formula, symmetry, case, theory, remark, result
Ce2CoGe, P21/m, -, r2SCAN, -, ΔE_hull 40 meV/atom; atomization energy per atom 4.69 eV/atom; DOS at the Fermi level 1.06 per eV per atom; Sommerfeld constant without mass enhancement 10.00 mJ/(mol K²); calculated density 7.71 g/cc
Ta2VC2, R-3m, -, PBEsol+DMFT, -, γ 4.390 mJ/(mol K²)
NiZrAs, Cmcm, -, PBEsol+DMFT, -, γ 6.153 mJ/(mol K²)
Cu4HfSe4, I-42m, -, r2SCAN, -, Cv(50 K) 88.2 J/(mol K); Cv(100 K) 162.0 J/(mol K); Cv(200 K) 204.3 J/(mol K); Cv(298 K) 215.1 J/(mol K); Cv(600 K) 222.3 J/(mol K); Cv(1000 K) 223.2 J/(mol K)
Sn2In3CoLa3, P-62m, -, r2SCAN, -, ΔE_hull 51 meV/atom; atomization energy per atom 4.01 eV/atom; DOS at the Fermi level 0.33 per eV per atom; Sommerfeld constant without mass enhancement 6.93 mJ/(mol K²); calculated density 7.30 g/cc; formation enthalpy with spin-orbit coupling -0.653 eV/atom
"a-LaHfON (21.4 at.% La, 16.8 at.% Hf, 53.7 at.% O and 8 at.% N)", -, -, r²SCAN+rVV10, a learned potential made the glass, phonon entropy at 300 K 2.92 k_B per atom; zero-point energy per atom 56.6 meV/atom
SrRuO3, C2/m, -, r2SCAN, -, vibrational contribution to the entropy at 50 K 5.5 J/(mol K); vibrational contribution to the entropy at 100 K 22.0 J/(mol K); vibrational contribution to the entropy at 200 K 61.0 J/(mol K); vibrational contribution to the entropy at 298 K 95.0 J/(mol K); vibrational contribution to the entropy at 600 K 170.5 J/(mol K); vibrational contribution to the entropy at 1000 K 231.5 J/(mol K)
MoHfGe, Pnma, "(001) slab, 4.1 Å thin film", PBEsol+DMFT, -, γ 7.875 mJ/(mol K²)